When RbBrF (I4/mmm) is calculated with HSE06, the cell volume V (Z = 4) is 331.3 Å³ and the volume per atom is 27.61 Å³.
When W2Mo (Fmmm) is calculated with r2SCAN+SOC, the cell volume V (Z = 4) is 189.9 Å³.
When platinum monogermanide (P213) is calculated with PBEsol, the cell volume V (8 atoms) is 128.5 Å³.
When LaBiSnO6 (P2/c) is calculated with r2SCAN+rVV10, the cell volume V (36 atoms) is 492.8 Å³ and the volume per atom is 13.69 Å³.
When 3R-MoSSe (R3m) is calculated with GFN1-xTB (tight binding) (remark: doubtful: it relaxed to a cell whose proportions differ from the given one's by over 8%), the cell volume V (hexagonal axes) is 167.7 Å³ and the number of formula units Z is 3.
We ran r2SCAN on WRh7 (Fm-3m) and found that its cell volume V (Z = 4) is 444.8 Å³.
We ran r2SCAN on Cs2KOsO6 (P-421m) and found that its cell volume V is 373.6 Å³ and its number of formula units Z is 2.
We ran PBEsol on zinc-blende MgSe (F-43m) and found that its cell volume V (Z = 4) is 209.2 Å³.
When KLi2As (Pmmn) is calculated with rVV10, the cell volume V is 187.5 Å³ and the number of atoms in the cell is 8.
When InGa4P3As2 (R3m) is calculated with PBEsol, the cell volume V (hexagonal axes) is 664.2 Å³, the number of formula units Z is 3 and the volume per atom is 22.14 Å³.
When Fe3Ge2O8 (P21/c) is calculated with r2SCAN+U, the cell volume V (Z = 4) is 581.9 Å³.
When Ca2MgHgBi4 (I-4m2) is calculated with MACE-MPA-0 (machine-learned potential), the cell volume V is 481.7 Å³, the number of atoms in the cell is 16 and the volume per atom is 30.10 Å³.
When Sr4AsNTe (Cmcm) is calculated with r2SCAN+rVV10, the cell volume V is 824.6 Å³ and the number of atoms in the cell is 28.
We ran PET-OMAD-S (machine-learned potential) on La2PtSe (R-3m) and found that its cell volume V (hexagonal axes) is 329.9 Å³ and its number of formula units Z is 3.
When Li4Zn2GaSbSe2S6 (C2) is calculated with r2SCAN, the cell volume V is 689.6 Å³, the number of atoms in the cell is 32 and the volume per atom is 21.55 Å³.
We ran r2SCAN+rVV10 on BiZn2VO6 (Pnma) and found that its cell volume V is 518.0 Å³ and its number of formula units Z is 4.
We ran r2SCAN on In3O3N (R3m) and found that its cell volume V (hexagonal axes) is 294.6 Å³ and its number of formula units Z is 3.
We ran r2SCAN on BaAuBi (P63/mmc) and found that its cell volume V (Z = 2) is 198.3 Å³ and its volume per atom is 33.05 Å³.
When Ga2BAlN3Sb (Pm) is calculated with HSE06, the cell volume V (Z = 1) is 102.8 Å³.
We ran LDA on Al3InTe4 (I-42m) and found that its cell volume V is 436.1 Å³ and its number of formula units Z is 2.
When GaAlSe3 (Cc) is calculated with r2SCAN+rVV10, the cell volume V is 493.0 Å³ and the number of formula units Z is 4.
When KInOSe (Pmm2) is calculated with PBE+D3(BJ), the cell volume V is 103.4 Å³ and the number of formula units Z is 1.
When SrRh2 (Fd-3m) is calculated with PBEsol, the cell volume V (Z = 8) is 444.1 Å³.
When CaPtGa (P-6m2) is calculated with r2SCAN, the cell volume V (3 atoms) is 64.61 Å³.
When KCuS (Cmcm) is calculated with r2SCAN, the cell volume V is 257.7 Å³, the number of formula units Z is 4 and the volume per atom is 21.47 Å³.
We ran LDA on Li2BaCaSb2 (P-3m1) and found that its cell volume V is 155.2 Å³, its number of formula units Z is 1 and its volume per atom is 25.87 Å³.
When strontium monoxide (P63/mmc) is calculated with r2SCAN+rVV10, the cell volume V (Z = 8) is 272.0 Å³ and the volume per atom is 17.00 Å³.
When CuPt-ordered InGaSb2 is calculated with revPBE, the cell volume V (hexagonal axes) is 408.1 Å³ and the number of formula units Z is 3.
When β-Cr2N (P-31m) is calculated with PET-OMat-S (machine-learned potential), the cell volume V (Z = 3) is 86.51 Å³.
We ran r2SCAN on CrTiN2 (R-3m) and found that its cell volume V (hexagonal axes, 12 atoms) is 110.2 Å³.
When Y2Cu3AgGe4 (P-4m2) is calculated with r2SCAN, the cell volume V (Z = 1) is 175.1 Å³.
We ran PBEsol on blue gold (AuIn2) and found that its cell volume V is 279.6 Å³ and its number of atoms in the cell is 12.